Simulation summary

| compound | symmetry | system | theory | result |
|---|---|---|---|---|
| orthorhombic Sc3CoZn | Fmmm | - | DFT (r2SCAN) | elastic tensor component C44 33.0 GPa; elastic tensor component C55 26.4 GPa; elastic tensor component C66 5.6 GPa |
| Y2LuAlO6 | R-3 | -2% biaxial strain in the (10-10) plane | DFT-PBEsol | frequency of the lowest Γ-point optical mode (negative values denote imaginary frequencies) 138.2 cm-1; average ε_∞ 4.385; orientationally averaged refractive index in the long-wavelength limit 2.094 |